Boltzmann equation in PET-MAD (on a structure that the potential relaxed and DFT didn't) gives half-Heusler CoSbTi (temperature: 300) a free path beyond which half of the heat is carried at 300 K by the Boltzmann equation in a learned potential of 84.7 nm.
r2SCAN gives AgC4N3 [R-3c] a magnetic moment of 0.00 μB/atom.
r2SCAN gives tetragonal Cs$_{2}$F$_{5}$Lu [I-4m2, #119] a static dielectric constant of 8.0.
HSE06 predicts that orthorhombic Cu$_{2}$KSe$_{4}$Ta [Ama2, #40] has a calculated band gap of 2.49 eV.